Calculated properties

MS0 predicts that Ta4Pd5Pt (Cmmm) has a volume per atom of 15.5 Å³ per atom.
r²SCAN + SOC predicts that CsRh$_{5}$Se$_{8}$ (C2/m) has a spin-splitting energy ΔE (VB) of 0.00 meV, a valence-band spin-splitting coefficient α of 0.00 eV Å, a conduction-electron spin splitting of 0.00 meV and a conduction-band spin-splitting coefficient α of 0.00 eV Å.
r2SCAN gives FLaMoO$_{4}$ (P2$_{1}$/c) a mean net atomic charge of La from Bader analysis of 2.33 e, a mean net atomic charge of Mo from Bader analysis of 2.76 e, a mean net atomic charge of O from Bader analysis of -1.07 e and a mean net atomic charge of F from Bader analysis of -0.79 e.
vdW-DF-cx predicts that Co$_{3}$V (P6$_{3}$/mmc) has a heat of formation of -0.21 eV per atom.